InGaSSe, sheet; DFT-PBEsol (remark: doubtful); valence band maximum below the vacuum level 6.39 eV
SbFeO₂F₂ in C2/c, +2% biaxial strain in the (100) plane, other dimensions held; DFT-PBEsol; largest atomic spin magnetic moment 3.730 μ_B; energy difference ΔE with respect to the unstrained lattice 3.905 meV atom⁻¹; mean in-plane stress σ∥ (positive = tensile) 2.720 GPa
Ca₂MnN₂ in I4/mmm; r2SCAN+rVV10; net magnetization 0.00 Bohr magnetons per atom
ZnSeO3 in P21/c; a learned potential, harmonic, on a structure that the potential relaxed and DFT didn't; minimum optical mode frequency at Γ from a machine-learning force field (MLFF, imaginary modes negative) 48 cm⁻¹; highest zone-centre mode wavenumber from an ML force field neglecting LO/TO splitting 870 cm⁻¹; lowest cell-doubling zone-boundary phonon frequency (MLIP, imaginary modes shown as negative) 34 cm⁻¹; largest imaginary phonon frequency from a machine-learning potential (given as negative, 0 if none) 0 cm⁻¹; highest phonon wavenumber calculated with a machine-learning force field 901 cm⁻¹; mean phonon frequency ⟨ω⟩ (MLIP) 364 cm⁻¹
Li₄Ti₃O₈ in C2; DFT (r2SCAN); mean atomic volume 9.4 Å3/atom
A15 V₃Ir in Pm-3n; DFT (r2SCAN); net magnetization 0.00 Bohr magnetons per atom
CaBeZnAs₂ in P3m1; hybrid DFT (HSE06); calculated lowest direct bandgap 1.95 eV
CsZnSb in P6₃/mmc; DFT (r2SCAN); electronic dielectric permittivity εel (r2SCAN meta-GGA) 9.31
TlCa₆Cl₁₃ in R-3, temperature: 300; DFT (r2SCAN); largest principal value of the r2SCAN BTE lattice thermal conductivity tensor at 300 K 0.56 W m⁻¹ K⁻¹; smallest principal value of the lattice thermal conductivity tensor at 300 K from the Boltzmann transport equation with r²SCAN 0.51 W m⁻¹ K⁻¹; ratio of κL in the most conductive direction to that in the least conductive at 300 K (Boltzmann transport, r²SCAN) 1.10; r2SCAN-BTE orientationally averaged lattice thermal conductivity at 300 K in the isotopically pure limit 0.53 W m⁻¹ K⁻¹; r2SCAN average phonon linewidth-to-frequency ratio at 300 K 6.6 %; wave-like tunneling fraction of the lattice thermal conductivity at 300 K calculated with r2SCAN 45 %
AuPbBi in F-43m; DFT-PBEsol; logarithmic average phonon frequency ω_log 5.9 meV; London penetration depth λL in the clean limit 41 nm; ξ0 (clean limit) 2611 nm; λep⟨(ħω)²⟩ 26 meV²
Zr₂Ir in I4/mcm; MACE-MPA-0 (machine-learned potential); heat of formation -0.66 eV atom⁻¹
PaBO₄ in I4₁/amd; DFT (r2SCAN); mean atomic volume 10.9 Å3/atom
BaZnAl in Pnma; r2SCAN+rVV10; net magnetization 0.00 Bohr magnetons per atom
yttrium oxybromide (YOBr) in P4/nmm, (001) face; r2SCAN+D4; γ_surf 0.11 J m-2
Ba₂PdHg in Amm2; linear response in PBEsol; electron-phonon coupling strength 0.47
hexagonal Li3Sb in P63/mmc; WC; directionally averaged hole effective mass (harmonic mean) 0.437 mₑ
B2 IrAl in Pm-3m; optB86b-vdW (remark: doubtful); electronic density of states near the Fermi level (within about 0.2 eV) 0.251 states/eV per atom; average vF 3.823 10⁵ m/s
Zn₂VN₃ in Cmc2₁; DFT (r2SCAN); mean atomic volume 11.5 Å3/atom
CdZn₂SSe₂ in I-4m2, on the lattice of MgZn2SSe2; DFT-PBEsol (remark: without LO-TO splitting); highest optical phonon frequency at Γ 293 cm⁻¹
ZrS₂I₂ in C2/m; rev-vdW-DF2; mean atomic volume 31.1 Å3/atom
InGaS₂ in I4/mcm; rev-vdW-DF2; mean atomic volume 23.2 Å3/atom
CuAu-ordered GaAlN₂; DFT-PBEsol; directionally averaged hole effective mass (harmonic mean) 0.511 mₑ; arithmetic mean of the Voigt and Reuss shear moduli 111.6 GPa; Hill-averaged Young's modulus 281.1 GPa; elastic constant C11 382.2 GPa; elastic constant C12 51.29 GPa
ScHfOs₂ in Fm-3m; DFT (r2SCAN); net magnetization 0.00 Bohr magnetons per atom
3R-molybdenum diselenide; r2SCAN+rVV10; net magnetization 0.00 Bohr magnetons per atom